{"compound": "delta-CsPbI3", "space_group": "Pnma", "method": "B3LYP", "cell volume (20 atoms) [Å³]": 1033}
{"compound": "MgLaFe2Sb2", "space_group": "P-3m1", "method": "WC", "remark": "doubtful", "cell volume [Å³]": 124.2, "number of formula units Z": 1}
{"compound": "KNaCu2Mo2N4", "space_group": "P-42m", "method": "DFT-PBE", "cell volume [Å³]": 160.4, "number of formula units Z": 1}
{"compound": "BaAl2Ge2", "space_group": "I4/mmm", "method": "DFT-r2SCAN", "cell volume [Å³]": 237.8, "number of formula units Z": 2}
{"compound": "Bi2S2ICl", "space_group": "Pmn2_1", "method": "PBE+D3(BJ)", "cell volume [Å³]": 330.3, "number of formula units Z": 2, "volume per atom [Å³]": 27.53}
{"compound": "Ru2Si", "space_group": "Pnma", "method": "DFT-r2SCAN", "cell volume (Z = 4) [Å³]": 155.9}
{"compound": "Cu2NiSn", "space_group": "Fm-3m", "method": "HSE06+D3", "cell volume (16 atoms) [Å³]": 206.9, "volume per atom [Å³]": 12.93}
{"compound": "Ti2PSb", "space_group": "P63/mmc", "method": "PET-MAD-S 1.6 (machine-learned potential)", "cell volume [Å³]": 143.5, "number of formula units Z": 2}
{"compound": "H5NCl2", "space_group": "Imm2", "method": "r²SCAN+D3(BJ)", "cell volume (16 atoms) [Å³]": 218.2}
{"compound": "KZn4As3", "space_group": "P4/mmm", "method": "DFT-PBEsol", "cell volume [Å³]": 168.6, "number of formula units Z": 1, "volume per atom [Å³]": 21.07}
{"compound": "Ta2W3", "space_group": "P4/mmm", "method": "DFT-r2SCAN", "cell volume (10 atoms) [Å³]": 165.9}
{"compound": "Ba3AlS4Cl", "space_group": "I4/mcm", "method": "DFT-PBE", "cell volume (Z = 4) [Å³]": 983.9}
{"compound": "Na2SrCaMg2Si2N6", "space_group": "C2", "method": "DFT-r2SCAN", "cell volume [Å³]": 352.8, "number of atoms in the cell": 28}
{"compound": "ZnSnAs2", "space_group": "P3m1", "method": "PET-OMat-S (machine-learned potential)", "cell volume (Z = 1) [Å³]": 105.7}
{"compound": "Ti4Al5", "space_group": "I4/mmm", "method": "DFT-PBEsol", "cell volume (18 atoms) [Å³]": 284.7}
{"compound": "NaBTiO4", "space_group": "I-4", "method": "DFT-r2SCAN", "cell volume [Å³]": 176.4, "number of atoms in the cell": 14, "volume per atom [Å³]": 12.60}
{"compound": "RhSb2", "space_group": "P21/c", "method": "DFT-r2SCAN", "cell volume (Z = 4) [Å³]": 265.7}
{"compound": "CdSr2O3", "space_group": "Immm", "method": "DFT-PBEsol", "cell volume (12 atoms) [Å³]": 184.6}
{"compound": "Au2FeGeSe4", "space_group": "Pmn2_1", "method": "PET-OMat-S (machine-learned potential)", "remark": "not the ground state; doubtful: it relaxed to a cell whose proportions differ from the given one's by over 8%", "cell volume [Å³]": 423.1, "number of atoms in the cell": 16}
{"compound": "NiW4S8", "space_group": "R3m", "method": "DFT-r2SCAN", "cell volume (hexagonal axes, 39 atoms) [Å³]": 677.4}
{"compound": "RbSbTe2", "space_group": "R-3m", "method": "DFT-r2SCAN", "cell volume (hexagonal axes) [Å³]": 453.5, "number of formula units Z": 3}
{"compound": "FeCoSi", "space_group": "P-62m", "method": "DFT-PBEsol", "cell volume [Å³]": 100.1, "number of formula units Z": 3, "volume per atom [Å³]": 11.12}
{"compound": "MoO3", "space_group": "Ama2", "method": "r²SCAN+rVV10", "cell volume (16 atoms) [Å³]": 198.1}
{"compound": "Be6B2O9", "space_group": "C2", "method": "DFT-r2SCAN", "cell volume [Å³]": 234.9, "number of atoms in the cell": 34, "volume per atom [Å³]": 6.910}
{"compound": "Nd(ClO4)3", "space_group": "P6_3/m", "method": "DFT-r2SCAN", "cell volume [Å³]": 441.3, "number of atoms in the cell": 32}
{"compound": "BaPb2C2O6F2", "space_group": "R-3m", "method": "rev-vdW-DF2", "cell volume (hexagonal axes, 39 atoms) [Å³]": 543.8}
{"compound": "GaPS2Se2", "space_group": "C2", "method": "r²SCAN+D3(BJ)", "cell volume [Å³]": 287.2, "number of atoms in the cell": 12}
{"compound": "TlDyP2Se6", "space_group": "P2_1", "method": "r²SCAN+rVV10", "cell volume (Z = 2) [Å³]": 516.2}
{"compound": "Sr6AlZr2Ge2TaO18", "space_group": "I4/m", "method": "DFT-r2SCAN", "cell volume [Å³]": 733.2, "number of atoms in the cell": 60}
{"compound": "TiSiO4", "space_group": "C222_1", "method": "SevenNet-0 (machine-learned potential)", "cell volume (48 atoms) [Å³]": 934.9}
{"compound": "Na2AlUS5", "space_group": "Cmc2_1", "method": "DFT-r2SCAN", "cell volume (Z = 4) [Å³]": 869.4}
{"compound": "KAgN2O4", "space_group": "Cm", "method": "SevenNet-l3i5+D3(BJ) (machine-learned potential)", "cell volume [Å³]": 265.6, "number of atoms in the cell": 16}